At the r²SCAN+rVV10 level, Ba<sub>2</sub>PtAgN (space group P4/mmm) shows a nearest-neighbour Pt–N distance of 1.91 angstrom, a nearest-neighbour Ba–N distance of 2.87 angstrom and a nearest-neighbour Ba–Ag distance of 3.45 angstrom. At the DFT (r2SCAN) level, Pd<sub>8</sub>In<sub>2</sub>P (space group P4/mmm) shows a Pd 4d electron count per atom (filled states) of 9.3, a Pd 4d-band center vs. E<sub>F</sub> (occupied states) of -2.86 eV, an In 5s electron count per atom (filled states) of 1.1, an In 5s-band center vs. E<sub>F</sub> (occupied states) of -6.03 eV, an In 5p electron count per atom (filled states) of 1.9 and an In 5p-band center vs. E<sub>F</sub> (occupied states) of -3.67 eV.